Formula  Space group  Functional  Remark  Result
rhombohedral InBP2  R3m  PET-MAD-S 1.6 (machine-learned potential)  -  conventional cell volume (hexagonal axes) 434.3 Å³; number of atoms in the cell 24
hexagonal CeGa2  P6/mmm  r2SCAN meta-GGA  -  volume of the unit cell 67.92 Å³; number of atoms in the cell 3
rhombohedral MgSiN2  R3m  DFT (PBE)  -  volume of the unit cell (hexagonal axes, 12 atoms) 133.4 Å³
monoclinic Pb2HgS2Cl2  C2/m  HSE06 hybrid DFT  -  unit-cell volume (Z = 2) 442.0 Å³
fluorite-type LaH2  Fm-3m  DFT (PBEsol)  -  unit-cell volume (Z = 4) 175.2 Å³
HfZr2TaTe8  C2/m  rev-vdW-DF2  -  conventional cell volume (24 atoms) 691.8 Å³; volume per atom 28.82 Å³
trigonal Hf3TaBi2P2  P3m1  HSE06 hybrid DFT  -  unit cell volume 165.0 Å³; number of formula units Z 1
Hf6MnIr5  Immm  r2SCAN meta-GGA  -  volume of the unit cell 413.0 Å³; number of atoms in the cell 24
orthorhombic KRuO3  Cmcm  DFT (PBE)  -  cell volume V 275.4 Å³; number of formula units Z 4
monoclinic Rb4Hf3S14  C2/c  r2SCAN+rVV10  -  unit-cell volume (84 atoms) 2191 Å³
cubic In4SnS4  Pa-3  r2SCAN meta-GGA  -  unit cell volume 1972 Å³; number of atoms in the cell 72
MgCr5Te6Se2  R3m  r2SCAN meta-GGA  -  volume of the conventional unit cell (hexagonal axes) 1083 Å³; number of formula units Z 3
monoclinic CaPb3Ge2O8  C2  HSE06 hybrid DFT  -  unit-cell volume (28 atoms) 434.2 Å³
NpPd2Si2  I4/mmm  DFT (PBEsol)  not the ground state  unit cell volume (10 atoms) 165.1 Å³; volume per atom 16.51 Å³
hexagonal MnRhAs  P6_3mc  PET-OMat-S (machine-learned potential)  -  volume of the conventional unit cell 92.53 Å³; number of formula units Z 2
orthorhombic In2AlAs3  Imm2  PET-MAD-S 1.6 (machine-learned potential)  -  unit cell volume 317.0 Å³; number of formula units Z 2
pyrite-type RuS2  Pa-3  AM05  -  conventional cell volume 174.9 Å³; number of formula units Z 4; volume per atom 14.58 Å³
trigonal Ba2SrZr2TiO9  P-3m1  SevenNet-0 (machine-learned potential)  -  volume of the unit cell 215.5 Å³; number of formula units Z 1
orthorhombic Co2PdNi  Cmmm  DFT (PBE)  -  conventional cell volume (Z = 2) 97.58 Å³; volume per atom 12.20 Å³
tetragonal Hf3Al2  P4_2/mnm  r2SCAN meta-GGA  -  unit cell volume (20 atoms) 391.4 Å³
Cr4PtSi  Pccm  DFT (PBE)  -  cell volume V 158.4 Å³; number of atoms in the cell 12
TiRh3  Pm-3m  DFT (PBEsol)  -  cell volume V (Z = 1) 54.92 Å³
monoclinic Sc3InGa2N6  C2/c  DFT (PBEsol)  -  cell volume V (48 atoms) 522.1 Å³
tetragonal VPt5  P4/mmm  TM  -  unit-cell volume (6 atoms) 87.99 Å³
trigonal Ta2NbRh9  P-3m1  HSE06 hybrid DFT  -  conventional cell volume 170.8 Å³; number of formula units Z 1
hexagonal Pd2Al3  P6_3/mmc  HSE06 hybrid DFT  -  volume of the unit cell (10 atoms) 169.2 Å³
orthorhombic Ba2Mn3As4  Cmmm  r2SCAN meta-GGA  -  unit cell volume (Z = 8) 1771 Å³
tetragonal TiZnGa2  P4_2/mmc  r2SCAN meta-GGA  -  volume of the unit cell 118.6 Å³; number of formula units Z 2
hexagonal Na3Li3BeS4  P6_3mc  HSEsol  -  unit-cell volume 370.9 Å³; number of formula units Z 2
monoclinic Ag2BrCl3  Pm  DFT-LDA  -  conventional cell volume 137.5 Å³; number of formula units Z 1
orthorhombic SrGdCuTe3  Cmcm  r2SCAN meta-GGA  -  volume of the unit cell 729.4 Å³; number of formula units Z 4; volume per atom 30.39 Å³
orthorhombic Fe3CoB2  Fmm2  DFT-LDA  -  volume of the unit cell 198.1 Å³; number of atoms in the cell 24